r²SCAN+rVV10 gives melt-quenched amorphous Ge24Sb8Te18S50 (at.%) (remark: a learned potential made the glass; this method failed its lab check; its conductivities tend to be low) an Allen-Feldman thermal conductivity at 300 K of 0.168 W/(m·K) and a thermal diffusivity a (T = 300 K) of 0.130 mm²/s.